Calculated properties

## In2Pd2MgBa (space group P-3m1)
HSE06 results
DOS within ~0.2 eV of EF: 0.453 states/eV per atom

## Ni4PdSr (space group P-6m2)
r2SCAN results
DOS within ~0.2 eV of EF: 0.830 states/eV per atom
near-EF spin polarization: -69.08 %
max. atomic spin moment ms: 0.653 μB

## Ga5HfZr2 (space group I4mm)
PBEsol results
DOS within ~0.2 eV of EF: 0.444 states/eV per atom

## FeMn (space group Cmmm)
PBEsol results
remark: doubtful
DOS within ~0.2 eV of EF: 0.976 states/eV per atom
max. atomic spin moment ms: 1.422 μB

## NiCoTi2Si2 (space group R3m), +3% biaxial strain parallel to (0001)
r2SCAN+rVV10 results
remark: doubtful: the average over energy may be far from the value at the Fermi level itself, and can even change the other way
DOS within ~0.2 eV of EF: 0.740 states/eV per atom

## Zn2Pt2LaMg (space group P-3m1)
PBEsol results
DOS within ~0.2 eV of EF: 0.369 states/eV per atom
arithmetic mean of the Voigt and Reuss shear moduli: 36.59 GPa
VRH-averaged elastic modulus E: 98.32 GPa
elastic tensor component C11: 179.1 GPa
elastic tensor component C12: 112.3 GPa
elastic tensor component C13: 62.07 GPa

## HfSc2Te4 (space group Cmmm), +2% biaxial strain parallel to (001)
r2SCAN+SOC results
DOS within ~0.2 eV of EF: 0.632 states/eV per atom

## AlInTi2 (space group P4/mmm), +1.6% biaxial strain parallel to (100)
AM05 results
DOS within ~0.2 eV of EF: 0.855 states/eV per atom
⟨vF⟩: 3.058 10⁵ m/s
ΔE vs. the undeformed cell: 5.993 meV/atom
direction-averaged in-plane stress σip (positive for tension): 3.460 GPa

## Pt2CuAl (space group Pmmm)
LDA results
DOS within ~0.2 eV of EF: 0.233 states/eV per atom
⟨vF⟩: 8.593 10⁵ m/s
E − E(P4/mmm): 21.77 meV/atom

## V3Ta2Ge (space group R-3m)
WC results
DOS within ~0.2 eV of EF: 0.989 states/eV per atom

## W5Nb (space group P4/mmm)
PBEsol results
DOS within ~0.2 eV of EF: 0.423 states/eV per atom

## Fe2SrSe4 (space group I4/m), +2.4% biaxial strain parallel to (001)
HSE06 results
DOS within ~0.2 eV of EF: 0.238 states/eV per atom
near-EF spin polarization: 100 %
max. atomic spin moment ms: 2.874 μB